According to r²SCAN+rVV10, C16H12N2NiO5 [P-1] has a convex hull distance ΔE_hull of 184 meV atom⁻¹, an atomisation energy per atom of 5.31 eV atom⁻¹ and a D_calc of 1.70 g/cm³.

According to r²SCAN+rVV10, La4RuBi2 [No. 139] has a volume per atom of 33.6 Å³/atom.

According to r²SCAN, from the optical spectrum, TbS [Fm-3m] has a plasma frequency of the conduction electrons of 7.06 eV.

At the SevenNet-l3i5 (machine-learned potential) level, CdSbP [I212121] shows a VRH shear modulus G of 10.36 GPa, an aggregate Young's modulus Y (VRH) of 27.52 GPa, a Poisson's ratio from the Hill-averaged bulk and shear moduli of 0.328, a polycrystalline longitudinal sound velocity of 2.758 km/s, a transverse sound velocity vt of the polycrystalline aggregate of 1.395 km/s and an elastic Debye temperature θD of 154.1 K.

At the r²SCAN+rVV10 level, Cu3GeS4 [I-42m] shows a G of 34 GPa and an E of 91 GPa.

At the r²SCAN+rVV10 level, AgReCl6 [No. 12] shows an electron effective mass parallel to the layers of 14 m_0, an electron effective mass for density of states calculations of 9.3 m_0, an effective conduction band density of states (300 K) of 7.1e+20 per cm³, a CB1–CB2 separation within the CBM spin channel of 0.68 eV, a mh of 2.3 m_0 and an in-plane effective mass of holes of 1.8 m_0.

According to r²SCAN + spin-orbit coupling, conduction electrons in BaYAgTeSe2 [No. 63] has a thermopower S with 1e+18 carriers/cm³ at 900 K of -618 uV/K, a thermopower S with 1e+19 carriers/cm³ at 900 K of -425 uV/K, a thermopower S with 1e+20 carriers/cm³ at 900 K of -233 uV/K and a thermopower S with 1e+21 carriers/cm³ at 900 K of -79 uV/K.

At the DFT-r2SCAN level, ScAgSeTe [No. 166] (at 0.5 gigapascals) (remark: without LO-TO splitting) shows a highest phonon wavenumber at q = 0 (without LO–TO splitting) of 222 1/cm.

At the DFT-r2SCAN level, SbPO4 [No. 63] shows a conduction-band effective mass of 0.96 m_0.

According to DFT-r2SCAN, ordered AgGeSbSe2.5S0.5 [No. 4] has a net magnetization of 0.00 μB/atom.

According to DFT-r2SCAN, Mg4Ir2SnGe [P-6m2] has an electric field gradient Vzz at Sn of 33.8 ×10²¹ V/m², a ηQ(Sn) of 0.00, an electric field gradient Vzz at Ge of 15.5 ×10²¹ V/m², a ηQ(Ge) of 0.00, a magnitude of the Ge quadrupole coupling constant of 73.5 MHz and a max. NQR freq. (Ge) of 12.2 MHz.

At the r²SCAN + spin-orbit coupling level, conduction electrons in andalusite (Al2SiO5) shows a maximum S²σ/τ at 300 K of 2.8 ×10¹⁰ W/(m K² s), a maximum S²σ/τ at 600 K of 7.9 ×10¹⁰ W/(m K² s) and a maximum S²σ/τ at 900 K of 14 ×10¹⁰ W/(m K² s).

According to DFT-r2SCAN, Sc4Cu2AuAl [No. 166] has a volume-normalised absorption cross-section of a small spherical particle in water over 400–700 nm of 21 μm²/μm³ and a volume-normalised absorption cross-section of a small spherical particle in water over 700–1350 nm of 8.7 μm²/μm³.

According to DFT-PBEsol, Cu2FeSiSe4 [No. 42] has a heat of formation of -0.22 eV atom⁻¹.

According to MS-PBEl, Zr3ZnIn2 [P4/mmm] has a density of states within about 0.4 eV of the Fermi energy of 0.748 states/eV per atom.

Experimentally, Gd2O3 (Ia-3) has a formation enthalpy of -3.7869 eV/atom (cubic, 298 K). At the SevenNet-0 (machine-learned potential) level, cubic Gd2O3 shows a heat of formation of -3.52 eV atom⁻¹.